DFT results

At the r²SCAN level, Au$_{4}$Sr (I4/mmm, #139) shows a wavelength (dip in reflectance) of 670 nm and a reflectance (dip in reflectance) of 51 %.
According to r²SCAN, NbZr$_{4}$C$_{5}$ (I4/mmm, #139) has a wavelength (dip in reflectance) of 400 nm and a reflectance (dip in reflectance) of 39 %.